Calculated properties

| formula | space group | functional | result |
|---|---|---|---|
| Sc3AlN4 | No. 187 | DFT-PBEsol | unit cell volume (8 atoms) 99.07 Å³ |
| Ag3Sb | No. 59 | r2SCAN+SOC | unit cell volume 155.6 Å³; number of atoms in the cell 8; volume per atom 19.45 Å³ |
| CoF2 | No. 136 | DFT-PBEsol | unit cell volume (6 atoms) 67.64 Å³ |
| TiMoRu6 | No. 123 | DFT-PBEsol | unit cell volume (Z = 1) 110.5 Å³ |